Simulation summary

formula; space group; theory; remark; result
hexagonal NdAuPb; P63/mmc; DFT (r2SCAN); -; "unit cell volume 158.1 Å³; number of atoms in the cell 6"
rhombohedral SrCa8Bi6; R-3; r2SCAN+rVV10; -; unit cell volume (hexagonal axes, 45 atoms) 1619 Å³
PbInVCl6; P312; r2SCAN+U+rVV10; -; "unit cell volume 266.2 Å³; number of formula units Z 1; volume per atom 29.58 Å³"
tetragonal CoNi2Cu; P4/mmm; hybrid DFT (HSE06); -; "unit cell volume 44.93 Å³; number of formula units Z 1"
rhombohedral MgMnPCl; R3m; DFT (LDA); "not the ground state; doubtful"; "unit cell volume (hexagonal axes) 209.9 Å³; number of formula units Z 3; volume per atom 17.49 Å³"
tetragonal ZnGa2HfN4; I-42m; PET-OMat-S (machine-learned potential); -; "unit cell volume 203.7 Å³; number of atoms in the cell 16"
wurtzite aluminum nitride; -; PBEsol+D3(BJ); -; "unit cell volume 41.42 Å³; number of formula units Z 2"
RbNaHfF6; Cmcm; DFT (r2SCAN); -; unit cell volume (36 atoms) 603.0 Å³
monoclinic Zn29PtTe24S6; C2; HSEsol; -; "unit cell volume 3115 Å³; number of atoms in the cell 120"
B3 aluminum phosphide; -; GFN1-xTB (tight binding); -; unit cell volume (8 atoms) 171.9 Å³
orthorhombic HfTi3Si2; Fmm2; DFT (r2SCAN); -; "unit cell volume 391.2 Å³; number of formula units Z 4"
CuAu-ordered InGaP2; -; DFT (r2SCAN); -; "unit cell volume 91.42 Å³; number of formula units Z 1"
Y3PdAl5; P-62m; DFT (r2SCAN); -; unit cell volume (Z = 1) 185.5 Å³
CuInBr4; P2/m; DFT (LDA); -; "unit cell volume (Z = 1) 150.9 Å³; volume per atom 25.15 Å³"
Hf2ZnAl; Amm2; DFT (r2SCAN); -; "unit cell volume (Z = 2) 147.9 Å³; volume per atom 18.49 Å³"
tetragonal Cs2GeCl2Br2; I4/mmm; DFT-PBEsol; -; "unit cell volume 487.3 Å³; number of formula units Z 2"
tetragonal Ti3Cu2Ga; P4/mmm; PET-MAD-S 1.6 (machine-learned potential); -; "unit cell volume (Z = 1) 86.55 Å³; volume per atom 14.43 Å³"
tetragonal Sc5Co2Cu; I4/mcm; DFT (r2SCAN); -; "unit cell volume (Z = 4) 585.3 Å³; volume per atom 18.29 Å³"
monoclinic Cu4MnTeSe3; Cm; DFT-PBEsol; -; unit cell volume (Z = 2) 351.9 Å³
hexagonal ZrPtGa; P63/mmc; DFT-PBEsol; -; "unit cell volume 100.7 Å³; number of formula units Z 2"
orthorhombic Sc2AgGa3; Pmm2; BLYP; -; unit cell volume (6 atoms) 116.2 Å³
2H-SiC; P63mc; PBEsol+D3(BJ); -; unit cell volume (Z = 2) 41.16 Å³
trigonal LaY2LuO6; P3m1; SevenNet-l3i5 (machine-learned potential); -; "unit cell volume 142.7 Å³; number of formula units Z 1"
orthorhombic Nb5Ir; Cmmm; SevenNet-l3i5 (machine-learned potential); -; unit cell volume (Z = 2) 212.4 Å³
CuPt-ordered Ga2AsSb; -; RPBE; -; "unit cell volume (hexagonal axes) 332.9 Å³; number of atoms in the cell 12"
hexagonal CoPt2; P-62m; MEAM (force field); -; "unit cell volume 126.6 Å³; number of formula units Z 3"
Li2AgAl; F-43m; rev-vdW-DF2; -; "unit cell volume 250.1 Å³; number of atoms in the cell 16"
tetragonal Ti4Ru3Cu2; I4/mmm; DFT-PBE; -; unit cell volume (Z = 2) 256.3 Å³
triclinic Y23AgAl8O48; P1; DFT (r2SCAN); -; "unit cell volume 1042 Å³; number of atoms in the cell 80"
Na2WTcO6; P21/c; r2SCAN+U; -; "unit cell volume 224.2 Å³; number of formula units Z 2"
tetragonal LaFe2Ga2; I4/mmm; DFT (r2SCAN); -; "unit cell volume (10 atoms) 187.1 Å³; volume per atom 18.71 Å³"
orthorhombic CaGd2BeO5; Pna21; DFT (r2SCAN); -; unit cell volume (Z = 4) 415.1 Å³